{"compound": "barite-type PbSO4", "method": "DFT-r2SCAN", "unit-cell volume [Å³]": 319.4, "number of formula units Z": 4}
{"compound": "scandium zirconium tantalum oxide ScZrTaO6", "space_group": "P-31c", "method": "DFT-PBEsol", "unit-cell volume (Z = 2) [Å³]": 217.1}
{"compound": "RbLi2SeCl", "space_group": "I4mm", "method": "DFT-HSE06", "unit-cell volume (10 atoms) [Å³]": 245.8, "volume per atom [Å³]": 24.58}
{"compound": "Ta2O5", "space_group": "Pbam", "method": "MACE-MPA-0+D3(BJ) (machine-learned potential)", "remark": "doubtful: it relaxed to a cell whose proportions differ from the given one's by over 8%", "unit-cell volume (14 atoms) [Å³]": 231.8}
{"compound": "Co-Al compound CoAl5", "space_group": "P-3m1", "method": "MACE-MPA-0 (machine-learned potential)", "unit-cell volume (6 atoms) [Å³]": 89.74}
{"compound": "lanthanum tantalum platinum silicide La2TaPt4Si3", "space_group": "P-4m2", "method": "optB88-vdW", "unit-cell volume (Z = 1) [Å³]": 193.0, "volume per atom [Å³]": 19.30}
{"compound": "SnGeN2", "space_group": "R3m", "method": "PET-OMat-S (machine-learned potential)", "unit-cell volume (hexagonal axes) [Å³]": 215.5, "number of atoms in the cell": 12}
{"compound": "Pd-Cu-Hg compound Pd2CuHg2", "space_group": "I4/mmm", "method": "DFT-r2SCAN", "unit-cell volume [Å³]": 169.7, "number of formula units Z": 2, "volume per atom [Å³]": 16.97}
{"compound": "Cs3Cd2MnBr9", "space_group": "P-3m1", "method": "r2SCAN+U+rVV10", "unit-cell volume (Z = 1) [Å³]": 486.0}
{"compound": "strontium gallium hydride SrGa2H2", "space_group": "P-3m1", "method": "r2SCAN-L", "unit-cell volume (5 atoms) [Å³]": 77.68}
{"compound": "CuMnO2", "space_group": "C2/m", "method": "r2SCAN+U", "unit-cell volume (8 atoms) [Å³]": 92.64}
{"compound": "C5Cl3BrOS", "space_group": "P21/c", "method": "SevenNet-l3i5+D3(BJ) (machine-learned potential)", "unit-cell volume [Å³]": 888.1, "number of formula units Z": 4, "volume per atom [Å³]": 20.18}
{"compound": "RbBaBi", "space_group": "P63/mmc", "method": "r2SCAN+rVV10", "unit-cell volume [Å³]": 248.4, "number of atoms in the cell": 6, "volume per atom [Å³]": 41.40}
{"compound": "Sc-Ru-Cd compound Sc2RuCd", "space_group": "Pm-3m", "method": "r2SCAN+rVV10", "unit-cell volume (16 atoms) [Å³]": 298.1}
{"compound": "gadolinium lutetium scandium oxide Gd4Lu3ScO12", "space_group": "P-1", "method": "DFT-PBE", "unit-cell volume (20 atoms) [Å³]": 274.9}
{"compound": "Al5N3As2", "space_group": "Cm", "method": "DFT-PBEsol", "unit-cell volume [Å³]": 286.2, "number of atoms in the cell": 20, "volume per atom [Å³]": 14.31}
{"compound": "InAgSeS", "space_group": "Cc", "method": "r2SCAN+rVV10", "unit-cell volume (Z = 4) [Å³]": 413.0}
{"compound": "lanthanum tungsten oxide La2W3O12", "space_group": "Pbcn", "method": "r2SCAN0", "unit-cell volume [Å³]": 1620, "number of atoms in the cell": 68}
{"compound": "NaYbS2", "space_group": "R-3m", "method": "DFT-r2SCAN", "unit-cell volume (hexagonal axes) [Å³]": 262.3, "number of formula units Z": 3}
{"compound": "La3TeS2", "space_group": "P-3m1", "method": "r2SCAN+SOC", "unit-cell volume (6 atoms) [Å³]": 169.4, "volume per atom [Å³]": 28.23}
{"compound": "Y-Ti-Fe compound YTi3Fe8", "space_group": "R3m", "method": "DFT-r2SCAN", "unit-cell volume (hexagonal axes, 36 atoms) [Å³]": 509.8}
{"compound": "KMoBr6", "space_group": "R-3m", "method": "DFT-HSE06", "remark": "doubtful: it relaxed to a cell whose proportions differ from the given one's by over 8%", "unit-cell volume (hexagonal axes, Z = 3) [Å³]": 897.1}
{"compound": "niobium sulfide Nb2S", "space_group": "P4/nmm", "method": "r2SCAN+rVV10", "unit-cell volume [Å³]": 103.0, "number of formula units Z": 2}
{"compound": "lithium gadolinium bromide LiGdBr", "space_group": "P-3m1", "method": "r2SCAN+rVV10", "unit-cell volume (6 atoms) [Å³]": 168.1}
{"compound": "delafossite ScCuO2", "space_group": "R-3m", "method": "HSEsol", "unit-cell volume (hexagonal axes) [Å³]": 149.4, "number of atoms in the cell": 12}
{"compound": "Mg-Cu-In compound Mg6Cu2In", "space_group": "Immm", "method": "DFT (LDA)", "unit-cell volume [Å³]": 675.0, "number of formula units Z": 4}
{"compound": "Sc-Co-In compound Sc2Co3In", "space_group": "P63/mmc", "method": "SOGGA", "unit-cell volume (Z = 2) [Å³]": 178.9}
{"compound": "titanium tin oxide TiSn3O8", "space_group": "R-3", "method": "DFT-PBE", "unit-cell volume (hexagonal axes, Z = 3) [Å³]": 398.5}
{"compound": "MgPdGa", "space_group": "I4mm", "method": "DFT (LDA)", "unit-cell volume [Å³]": 91.18, "number of atoms in the cell": 6}
{"compound": "LiTiPtGa", "space_group": "I-4m2", "method": "DFT-HSE06", "unit-cell volume [Å³]": 114.9, "number of atoms in the cell": 8}
{"compound": "TaNbO4", "space_group": "Cmmm", "method": "DFT (LDA)", "unit-cell volume [Å³]": 137.0, "number of atoms in the cell": 12, "volume per atom [Å³]": 11.42}
{"compound": "Ni7AuSn8", "space_group": "P-3m1", "method": "vdW-DF", "unit-cell volume (Z = 1) [Å³]": 306.9}